Computed values

When nickelous oxide (NiO) (P63/mmc) is calculated with HSE03, the magnetic moment per formula unit is 0.00 μB.

We ran r²SCAN+U on Cs2NaCrF6 (Fm-3m) (remark: the magnetic order is undecided) and found that its net moment per formula unit is 3.0 μB.

When Be3Co2Si (I4/mmm) is calculated with r²SCAN, the total magnetic moment is 0.63 μB per formula unit.

When hexagonal Gd2O3 (P-3m1) is calculated with r²SCAN, the magnetic moment is 0.00 μB per formula unit.